Computed values

Q: What does SCAN give for ScInGaN₃ [P3m1]?
A: The unit-cell volume (6 atoms) is 66.69 Å³ and the volume per atom is 11.12 Å³.

Q: What does MS1 give for PbN3Cl [P21/m]?
A: The unit-cell volume is 176.6 Å³ and the number of atoms in the cell is 10.

Q: What does r2SCAN give for SnPbSi3CGe4 [Cm]?
A: The unit-cell volume is 432.1 Å³, the number of formula units Z is 2 and the volume per atom is 21.61 Å³.

Q: What does r2SCAN give for ScMg₃Pd₁₂ [P4/mmm]?
A: The unit-cell volume (Z = 1) is 245.3 Å³ and the volume per atom is 15.33 Å³.